{"formula": "FeGe2O4", "sg": "Imma", "xc": "r2SCAN+U shifted to the HSE06 gap", "RI (long-wavelength limit)": 2.28, "ε∞": 5.19, "index of refraction at 589 nm": 2.50, "optical birefringence (λ → ∞)": 0.051, "Δn at 589 nm": 0.131, "direct optical absorption onset E_onset at 1 μm⁻¹ [eV]": 2.37}
{"formula": "triclinic C₁₄H₂₆Cl₈Cu₂N₄O₂", "sg": "No. 2", "xc": "r2SCAN+rVV10 shifted to the HSE06 gap", "RI (long-wavelength limit)": 1.70, "ε∞": 2.88, "index of refraction at 589 nm": 1.73, "optical birefringence (λ → ∞)": 0.147, "Δn at 589 nm": 0.158, "Abbe number": 28}
{"formula": "rhombohedral TlTbSe₂", "sg": "No. 166", "xc": "r2SCAN+rVV10 shifted to the HSE06 gap", "RI (long-wavelength limit)": 2.76, "ε∞": 7.60, "index of refraction at 589 nm": 3.03, "optical birefringence (λ → ∞)": 0.090, "Δn at 589 nm": 0.118, "direct optical absorption onset E_onset at 1 μm⁻¹ [eV]": 2.74}
{"formula": "monoclinic Cs₂SmYS₄", "sg": "No. 10", "xc": "r2SCAN+rVV10 shifted to the HSE06 gap", "RI (long-wavelength limit)": 2.18, "ε∞": 4.73, "index of refraction at 589 nm": 2.28, "optical birefringence (λ → ∞)": 0.060, "Δn at 589 nm": 0.076, "Abbe number": 15}